Simulation summary

r2SCAN+rVV10 run on rhombohedral HfTiNi2Ge2 [No. 160] finished: conventional cell volume (hexagonal axes) = 278.8 Å³, number of formula units Z = 3
r2SCAN run on monoclinic Ba2Rh2Sn [No. 15] finished: conventional cell volume (20 atoms) = 533.6 Å³
PET-OMAD-S (machine-learned potential) run on hexagonal ZnIn2SnO6 [No. 187] finished: conventional cell volume (10 atoms) = 126.7 Å³
PET-OMat-S (machine-learned potential) run on hexagonal WCoGe [No. 189] finished: conventional cell volume (9 atoms) = 121.7 Å³
PBE run on tetragonal Na4AgTl3 [No. 115] finished: conventional cell volume (8 atoms) = 210.8 Å³
SevenNet-l3i5 (machine-learned potential) run on orthorhombic K2Mg2SbAs [No. 74] finished: conventional cell volume = 731.1 Å³, number of formula units Z = 4
r2SCAN+rVV10 run on monoclinic TlBeGaBr4 [No. 11] finished: conventional cell volume = 397.3 Å³, number of formula units Z = 2
r2SCAN+rVV10 run on orthorhombic FeSeO4 [No. 31] (remark: not the ground state) finished: conventional cell volume (12 atoms) = 141.2 Å³, volume per atom = 11.77 Å³
SevenNet-0 (machine-learned potential) run on orthorhombic TiTaNbAl9 [No. 42] finished: conventional cell volume = 767.6 Å³, number of atoms in the cell = 48, volume per atom = 15.99 Å³
HSE06 run on rhombohedral NiPd2Cu3P6 [No. 148] finished: conventional cell volume (hexagonal axes, 36 atoms) = 524.8 Å³
r2SCAN run on monoclinic LiCeZrN3 [No. 11] finished: conventional cell volume (Z = 2) = 166.6 Å³
PET-OMAD-S+D3(BJ) (machine-learned potential) run on tetragonal Mg3ZnO4 [No. 123] finished: conventional cell volume = 73.96 Å³, number of formula units Z = 1
MACE-MPA-0 (machine-learned potential) run on trigonal ScCsSe2O8 [No. 164] finished: conventional cell volume (Z = 1) = 239.0 Å³
r2SCAN run on tetragonal Zr4CuAg [No. 123] finished: conventional cell volume = 121.8 Å³, number of formula units Z = 1
PBEsol run on bixbyite Ga2O3 finished: conventional cell volume (80 atoms) = 803.7 Å³
r2SCAN run on La2NF [R-3m] finished: conventional cell volume (hexagonal axes) = 219.8 Å³, number of atoms in the cell = 12, volume per atom = 18.32 Å³